Computed values

Formula, Space group, Theory, Result
Ti2Ir2Cu2GaAl, P-4m2, r2SCAN meta-GGA, ε_2^inter(3 eV) 15; ε_2^inter(5 eV) 10
ScZrN₂, "P4/mmm, #123", r2SCAN meta-GGA, ε_2^inter(0.5 eV) 0.73; ε_2^inter(0.75 eV) 0.20; ε_2^inter(1 eV) 0.10; ε_2^inter(1.25 eV) 1.4; ε_2^inter(1.5 eV) 1.6; ε_2^inter(2 eV) 0.30
Ba₂ZnAl₄Ge₃, "P4̄m2, #115", r2SCAN meta-GGA, ε_2^inter(3 eV) 19; ε_2^inter(5 eV) 6.1
ScVSn, "P4/nmm, #129", r2SCAN meta-GGA, ε_2^inter(3 eV) 15; ε_2^inter(5 eV) 8.2
YCuIn4, Cmcm, r2SCAN meta-GGA, ε_2^inter(0.5 eV) 87; ε_2^inter(0.75 eV) 79; ε_2^inter(1 eV) 55; ε_2^inter(1.25 eV) 38; ε_2^inter(1.5 eV) 40; ε_2^inter(2 eV) 29
CrFeCo2, P4/mmm, r2SCAN meta-GGA, ε_2^inter(0.5 eV) 32; ε_2^inter(0.75 eV) 19; ε_2^inter(1 eV) 27; ε_2^inter(1.25 eV) 48; ε_2^inter(1.5 eV) 48; ε_2^inter(2 eV) 40
ZnGa3Sn, P21/m, r2SCAN meta-GGA, ε_2^inter(3 eV) 12; ε_2^inter(5 eV) 3.1
VNi₂Pt₂, "C2/m, #12", r2SCAN meta-GGA, ε_2^inter(0.5 eV) 88; ε_2^inter(0.75 eV) 57; ε_2^inter(1 eV) 52; ε_2^inter(1.25 eV) 60; ε_2^inter(1.5 eV) 58; ε_2^inter(2 eV) 39
SrAgAl₂, "Cmcm, #63", r2SCAN meta-GGA, ε_2^inter(0.5 eV) 42; ε_2^inter(0.75 eV) 36; ε_2^inter(1 eV) 23; ε_2^inter(1.25 eV) 18; ε_2^inter(1.5 eV) 15; ε_2^inter(2 eV) 14
SrCu₄P₂, "R3̄m, #166", r2SCAN meta-GGA, ε_2^inter(0.5 eV) 5.1; ε_2^inter(0.75 eV) 2.0; ε_2^inter(1 eV) 3.7; ε_2^inter(1.25 eV) 5.9; ε_2^inter(1.5 eV) 16; ε_2^inter(2 eV) 15
Sc3InO, Imma, r2SCAN meta-GGA, ε_2^inter(3 eV) 9.5; ε_2^inter(5 eV) 7.9
Nb2NiZn3, P63/mmc, r2SCAN meta-GGA, ε_2^inter(0.5 eV) 87; ε_2^inter(0.75 eV) 61; ε_2^inter(1 eV) 52; ε_2^inter(1.25 eV) 37; ε_2^inter(1.5 eV) 29; ε_2^inter(2 eV) 22
La₅SbTe₄, "I4/mmm, #139", r2SCAN+rVV10, ε_2^inter(0.5 eV) 8.8; ε_2^inter(0.75 eV) 2.6; ε_2^inter(1 eV) 1.8; ε_2^inter(1.25 eV) 2.1; ε_2^inter(1.5 eV) 2.9; ε_2^inter(2 eV) 4.4
Ba₂Au₃AlGe₄, "P4̄m2, #115", r2SCAN meta-GGA, ε_2^inter(0.5 eV) 67; ε_2^inter(0.75 eV) 34; ε_2^inter(1 eV) 23; ε_2^inter(1.25 eV) 15; ε_2^inter(1.5 eV) 13; ε_2^inter(2 eV) 16
MgNb₂Ru₅B₂, "P4/mbm, #127", r2SCAN meta-GGA, ε_2^inter(3 eV) 24; ε_2^inter(5 eV) 12
ZrTi₆Sb₆, "P6/mmm, #191", r2SCAN meta-GGA, ε_2^inter(0.5 eV) 43; ε_2^inter(0.75 eV) 43; ε_2^inter(1 eV) 40; ε_2^inter(1.25 eV) 28; ε_2^inter(1.5 eV) 22; ε_2^inter(2 eV) 19